Computed values

Calculations on Bi₂SnSr₂(0 1 1) (space group Cmc2₁, No. 36) with r2SCAN+rVV10 (remark: may be polar) yield a surface energy of 0.57 J/m².
With r2SCAN, we obtain for PbSn₃(1 0 1) (space group P4̄m2, No. 115) a surface energy of 0.54 J/m².
With r2SCAN+rVV10, we obtain for Bi₂Sb(1 0 5) (space group I4/mmm, No. 139) a surface energy of 0.40 J/m².
Calculations on SSc₆Se₂(1 0 4̄) (space group P2₁/c, No. 14) (Se-terminated, with Sc beneath) with r2SCAN yield a surface energy of 0.97 J/m².